## Ba3Ru2P4 (space group C2/c, No. 15)
r2SCAN results
total spin moment per formula unit: 0.00 μB

## IrZn4C3 (space group P-3m1, No. 164)
r2SCAN results
total spin moment per formula unit: 0.00 μB

## Ca3Be4Si4 (space group I4/mmm, No. 139)
r2SCAN results
total spin moment per formula unit: 0.00 μB

## SrMnNiAs2 (space group I-4m2, No. 119)
PBEsol results
total spin moment per formula unit: 2.89 μB

## NaAsTe2 (space group C2, No. 5)
r2SCAN+rVV10 results
total spin moment per formula unit: 0.00 μB

## AlPaMoO7 (space group R3m)
r2SCAN results
total spin moment per formula unit: 0.00 μB

## TiFeRhGe (space group F-43m, No. 216)
r2SCAN results
total spin moment per formula unit: 0.00 μB

## CaCuZn2 (space group Cmcm, No. 63)
r2SCAN results
total spin moment per formula unit: 0.00 μB

## Cs2Pb2Se3 (space group C2/c, No. 15)
r2SCAN+rVV10 results
total spin moment per formula unit: 0.00 μB

## Ba3Al3C16 (space group P6/mmm, No. 191)
r2SCAN+rVV10 results
total spin moment per formula unit: 0.00 μB

## corundum-type indium(III) oxide (space group R-3c, No. 167)
r2SCAN results
total spin moment per formula unit: 0.00 μB

## CaCuNpSe3 (space group Cmcm, No. 63)
r2SCAN results
total spin moment per formula unit: 4.00 μB

## LaOs2P2 (space group I4/mmm)
r2SCAN results
total spin moment per formula unit: 0.00 μB

## Y7Te8I5 (space group Cm, No. 8)
r2SCAN+rVV10 results
total spin moment per formula unit: 0.00 μB

## LaRu2B6 (space group Immm, No. 71)
r2SCAN results
total spin moment per formula unit: 0.00 μB

## Co2NiAg (space group Pmm2, No. 25)
LDA results
remark: another spin order may be lower
total spin moment per formula unit: 3.83 μB